Computed values

formula, space group, theory, result
Co4HfZrSi4, "C2/m, no. 12", DFT (PBE), volume of the unit cell 270.7 Å³; number of formula units Z 2
BaPbO2, "P4/mmm, no. 123", OFR2, volume of the unit cell 75.87 Å³; number of formula units Z 1
ordered Mg0.75Cd0.25O, "Pm-3m, no. 221", SevenNet-0 (machine-learned potential), volume of the unit cell 87.98 Å³; number of atoms in the cell 8
CaSiP, Cmcm, r2SCAN meta-GGA, volume of the unit cell (Z = 4) 274.7 Å³